{"compound": "VCo3Al2", "space_group": "P4/mmm", "system": "-1.2% uniaxial strain along [001]", "method": "DFT (r2SCAN)", "lowest zone-center optical phonon frequency (negative if imaginary) [cm⁻¹]": 150.1}
{"compound": "BaSrHfSnO6", "space_group": "F-43m", "system": "n-type carriers", "method": "r²SCAN+SOC", "thermoelectric power (TEP) at 300 K with doping of 1e+18 per cubic centimetre [μV K⁻¹]": -365, "thermoelectric power (TEP) at 300 K with doping of 1e+19 per cubic centimetre [μV K⁻¹]": -178, "thermoelectric power (TEP) at 300 K with doping of 1e+20 per cubic centimetre [μV K⁻¹]": -52}
{"compound": "Sr2GeO4", "space_group": "Ama2", "method": "r²SCAN+SOC", "energy separation of the spin-split valence bands [meV]": 0.00, "conduction band spin-splitting energy [meV]": 0.00}
{"compound": "ScAs3O9", "space_group": "Cc", "system": "mobile holes (h⁺)", "method": "HSE06+SOC", "remark": "The holes are so heavy that they may hop rather than move in bands, which the calculation assumes", "thermoelectric power (TEP) at 300 K with doping of 1e+18 per cubic centimetre [μV K⁻¹]": 724, "thermoelectric power (TEP) at 300 K with doping of 1e+19 per cubic centimetre [μV K⁻¹]": 526, "thermoelectric power (TEP) at 300 K with doping of 1e+20 per cubic centimetre [μV K⁻¹]": 328, "thermoelectric power (TEP) at 300 K with doping of 1e+21 per cubic centimetre [μV K⁻¹]": 131}